Simulation summary

formula  space group  system  functional  result
GeZr2  I4/mcm  -  r²SCAN, harmonic  high-to-low edge ratio of the lowest-lying vibrational band gap at the r2SCAN level (1 if no gap opens) 1; zero-point vibrational energy (ZPVE) from the r2SCAN meta-GGA 32.0 meV atom⁻¹; S_vib(298 K, r2SCAN) 93.9 J/(mol K)
CrB-type GeY  Cmcm  -  r²SCAN, harmonic  high-to-low edge ratio of the lowest-lying vibrational band gap at the r2SCAN level (1 if no gap opens) 1; zero-point vibrational energy (ZPVE) from the r2SCAN meta-GGA 27.5 meV atom⁻¹; S_vib(298 K, r2SCAN) 70.0 J/(mol K)
Ga2MoO6  P4_2/mnm  -  r²SCAN, harmonic  high-to-low edge ratio of the lowest-lying vibrational band gap at the r2SCAN level (1 if no gap opens) 1.01; zero-point vibrational energy (ZPVE) from the r2SCAN meta-GGA 70.8 meV atom⁻¹; S_vib(298 K, r2SCAN) 159.3 J/(mol K)
BaS8  C2  element: Ba  r²SCAN, harmonic  high-to-low edge ratio of the lowest-lying vibrational band gap at the r2SCAN level (1 if no gap opens) 1.13; zero-point vibrational energy (ZPVE) from the r2SCAN meta-GGA 39.0 meV atom⁻¹; S_vib(298 K, r2SCAN) 310.5 J/(mol K); r2SCAN Ba-projected mean phonon frequency ⟨ω⟩ 76 cm^-1; mean force constant of Ba (r2SCAN) 62 N/m
CrLaSc2Te6  Cmc2_1  -  harmonic phonons (r²SCAN, with PBEsol+U's Born charges)  high-to-low edge ratio of the lowest-lying vibrational band gap at the r2SCAN level (1 if no gap opens) 1; zero-point vibrational energy (ZPVE) from the r2SCAN meta-GGA 22.8 meV atom⁻¹; S_vib(298 K, r2SCAN) 418 J/(mol K); constant-volume heat capacity at 298 K (r2SCAN, harmonic approximation) 241 J/(mol K)
Mg4Be16Se17S3  P-4m2  element: Mg  r²SCAN+rVV10, harmonic  high-to-low edge ratio of the lowest-lying vibrational band gap at the r2SCAN level (1 if no gap opens) 1; zero-point vibrational energy (ZPVE) from the r2SCAN meta-GGA 57.1 meV atom⁻¹; S_vib(298 K, r2SCAN) 912 J/(mol K); r2SCAN Mg-projected mean phonon frequency ⟨ω⟩ 277 cm^-1; average Mg force constant (r2SCAN+vdW) 129 N/m
Hf3N4Sc  Cmmm  element: Sc  r²SCAN, harmonic  high-to-low edge ratio of the lowest-lying vibrational band gap at the r2SCAN level (1 if no gap opens) 1.15; zero-point vibrational energy (ZPVE) from the r2SCAN meta-GGA 62.5 meV atom⁻¹; S_vib(298 K, r2SCAN) 163.2 J/(mol K); r2SCAN Sc-projected mean phonon frequency ⟨ω⟩ 268 cm^-1; mean force constant of Sc (r2SCAN) 199 N/m; square root of the one-axis MSD of scandium atoms at 0 K calculated with the r²SCAN functional 0.0386 Å
Ba3Ta4O12  Im-3m  -  r²SCAN, harmonic  high-to-low edge ratio of the lowest-lying vibrational band gap at the r2SCAN level (1 if no gap opens) 1; zero-point vibrational energy (ZPVE) from the r2SCAN meta-GGA 59.5 meV atom⁻¹; S_vib(298 K, r2SCAN) 407 J/(mol K)